perovskite KMgF3 (Pm-3m) | PET-OMAD-S (machine-learned potential) | mean linear thermal expansion coefficient at 300 K: 18.64 10⁻⁶/K | mean Grüneisen parameter at 300 K: 1.430 | heat capacity at constant pressure at 300 K: 110.80 J/(mol K) | entropy at 298.15 K: 125.35 J/(mol K); vs experiment: Grüneisen parameter 1.6